hexagonal OsCrBa₂O₆ (P6₃/mmc) by r2SCAN+U => cell volume 526.8 Å³, number of atoms in the cell 40, volume per atom 13.17 Å³
rhombohedral Zn₃Sb₂P₄ (R3̄m) by r2SCAN+rVV10 => cell volume (hexagonal axes, 27 atoms) 626.9 Å³, volume per atom 23.22 Å³
monoclinic VAg₂LiO₄ (P2₁/c) by r2SCAN => cell volume (Z = 4) 432.6 Å³, volume per atom 13.52 Å³
tetragonal AlW₃ (P4/mmm) by r2SCAN => cell volume (Z = 1) 62.32 Å³, volume per atom 15.58 Å³
stannite Cu2CdSnSe4 (I-42m) by PBE => cell volume 406.6 Å³, number of atoms in the cell 16, volume per atom 25.41 Å³
cubic PbGaV₆ (Pm3̄) by PBE => cell volume (8 atoms) 119.2 Å³
SiSSe (P3m1) by LDA => cell volume 56.92 Å³, number of formula units Z 1
rhombohedral CdPbSeTe (R3m) by PET-MAD-S 1.6 (machine-learned potential) => cell volume (hexagonal axes) 344.8 Å³, number of atoms in the cell 12, volume per atom 28.73 Å³
trigonal TiSi₃C₄ (P3m1) by PBE => cell volume (Z = 1) 89.66 Å³
tetragonal PdFe (I4₁/amd) by MEAM (force field) => cell volume 108.5 Å³, number of atoms in the cell 8, volume per atom 13.56 Å³
hexagonal Mo₅Ge₃ (P6₃/mcm) by HSE06 => cell volume 241.6 Å³, number of atoms in the cell 16
orthorhombic NbTiHf₂Si₄ (Pmmm) by PBEsol => cell volume 127.4 Å³, number of formula units Z 1
hexagonal ReSnS₂Se₂ (P6̄m2) by r2SCAN+rVV10 => cell volume (Z = 1) 129.7 Å³
orthorhombic Ga₄S₄TeSe (Imm2) by MACE-MPA-0+D3(BJ) (machine-learned potential) => cell volume 499.1 Å³, number of formula units Z 2, volume per atom 24.96 Å³
LuPaO4 (Pmmn) by r2SCAN => cell volume 151.9 Å³, number of atoms in the cell 12
hexagonal Co₃Fe₂Y (P6/mmm) by r2SCAN => cell volume 85.02 Å³, number of formula units Z 1